With DFT-r2SCAN, we obtain for TiVMn [P4mm, No. 99] a unit cell volume (6 atoms) of 88.20 Å³.
With DFT-r2SCAN, we obtain for MoGe2 (molybdenum digermanide) [P6_222, No. 180] a cell volume (9 atoms) of 135.3 Å³.
With DFT-r2SCAN, we obtain for Sn7Se5Te2 [R-3m] a unit cell volume (hexagonal axes, 42 atoms) of 1200 Å³.
Calculations on cubic calcium titanate with r2SCAN+rVV10 yield a conventional cell volume of 57.15 Å³ and a number of atoms in the cell of 5.